Simulation summary

## Tl2PbZrSe4 (space group C2/c)
full matrix elements in PBEsol, on HSE06's bands results
hole mobility from full matrix elements: 140 cm²/(V s)

## BaSi7P10 (space group P1)
full matrix elements in PBEsol, on HSE06's bands results
remark: not converged
hole mobility from full matrix elements: 17 cm²/(V s)